Computed values

Within r2SCAN meta-GGA, Lu₂YN₃ (Immm, #71) is found to have a cell volume (Z = 2) of 165.0 Å³. Ga₂Sc₃N₅ (C2/m, #12) was studied in DFT (PBEsol), where its cell volume (20 atoms) equals 211.7 Å³. Within r2SCAN meta-GGA, NaNiSn (Pnma) is found to have a cell volume of 231.4 Å³ and a number of formula units Z of 4. LiCaF3 (R3c) was studied in r2SCAN meta-GGA, where its cell volume (hexagonal axes) equals 342.9 Å³ and its number of formula units Z equals 6. CaAl₂Se₂S₂ (Cccm, #66) was studied in HSE06 hybrid DFT, where its cell volume (Z = 4) equals 663.6 Å³ and its volume per atom equals 23.70 Å³. Within MACE-MPA-0+D3(BJ) (machine-learned potential), AgCdPO4 (I-4) is found to have a cell volume of 225.0 Å³, a number of formula units Z of 2 and a volume per atom of 16.07 Å³. Nb2CoIr3 (R-3m) was studied in DFT (PBEsol), where its cell volume (hexagonal axes, 18 atoms) equals 266.9 Å³. Within r2SCAN meta-GGA, YSn₃As₄ (Pm3̄m, #221) is found to have a cell volume (Z = 1) of 194.6 Å³. Cr₄NbGa₃ (I4/mmm, #139) was studied in DFT (PBEsol), where its cell volume (Z = 2) equals 217.6 Å³. Mn₃Sn (P6₃/mmc, #194) was studied in DFT (PBE), where its cell volume equals 110.8 Å³, its number of atoms in the cell equals 8 and its volume per atom equals 13.85 Å³. B2 TiZn (Pm-3m) was studied in DFT (PBEsol), where its cell volume equals 29.77 Å³ and its number of formula units Z equals 1. Sb(SO4)F3 (P212121) was studied in HSE06+D3, where its cell volume equals 493.9 Å³ and its number of formula units Z equals 4. Within PET-OMat-S (machine-learned potential), CaCN2 (R-3m) is found to have a cell volume (hexagonal axes, Z = 3) of 178.9 Å³. Hg₄ZnSeTe₄ (R3m, #160) was studied in r2SCAN meta-GGA, where its cell volume (hexagonal axes) equals 988.5 Å³ and its number of atoms in the cell equals 30. Within DFT (PBEsol), PdPtNi₄B₂ (Amm2, #38) is found to have a cell volume (Z = 2) of 163.5 Å³. Co₄GeSi (P6̄m2, #187) was studied in DFT (PBE), where its cell volume equals 66.72 Å³ and its number of formula units Z equals 1. Within HSE06 hybrid DFT, NaLuTe₂ (R3̄m, #166) is found to have a cell volume (hexagonal axes, 12 atoms) of 369.8 Å³. Within DFT (PBE), PbB2SiO6 (R-3) is found to have a cell volume (hexagonal axes, Z = 3) of 322.6 Å³ and a volume per atom of 10.75 Å³. Mg₄SiGeO₈ (F4̄3m, #216) was studied in PET-OMAD-S (machine-learned potential), where its cell volume equals 547.7 Å³ and its number of formula units Z equals 4. Ca₂TiGeO₆ (R3, #146) was studied in HSE06 hybrid DFT, where its cell volume (hexagonal axes, 30 atoms) equals 354.6 Å³. La₃InTe₆ (Pnnm, #58) was studied in r2SCAN+rVV10, where its cell volume equals 1323 Å³ and its number of formula units Z equals 4. elpasolite Cs2KAlF6 (Fm-3m) was studied in DFT (PBEsol), where its cell volume equals 689.5 Å³ and its number of atoms in the cell equals 40. perovskite RbMnF₃ (Pm3̄m, #221) was studied in HSE06 hybrid DFT, where its cell volume (5 atoms) equals 77.20 Å³. GaCr4S8 (F-43m) was studied in r2SCAN meta-GGA, where its cell volume (52 atoms) equals 964.1 Å³ and its volume per atom equals 18.54 Å³. Within DFT (PBE), Si2CGe (Pmn21) is found to have a cell volume (Z = 2) of 120.2 Å³. Within HSE06 hybrid DFT, NaBiPb2O6 (C2/m) is found to have a cell volume of 339.0 Å³, a number of atoms in the cell of 20 and a volume per atom of 16.95 Å³. Within vdW-DF-C09, IrPtSi2 (Pmc21) is found to have a cell volume (8 atoms) of 117.9 Å³. Within EAM (force field), Ti₈Mo₂NiPd (I4/mmm, #139) is found to have a cell volume (24 atoms) of 398.1 Å³. RbGaTe2 (I4/mcm) was studied in SCAN+rVV10, where its cell volume equals 539.3 Å³, its number of atoms in the cell equals 16 and its volume per atom equals 33.70 Å³. Within HSE06 hybrid DFT, akimotoite (MgSiO3) (R-3) is found to have a cell volume (hexagonal axes) of 262.1 Å³ and a number of formula units Z of 6. Within PBE+U, MgFe₃Cr₈O₁₆ (P4̄m2, #115) is found to have a cell volume of 310.0 Å³ and a number of atoms in the cell of 28. Within rev-vdW-DF2, B1 RbF is found to have a cell volume of 180.0 Å³, a number of formula units Z of 4 and a volume per atom of 22.50 Å³.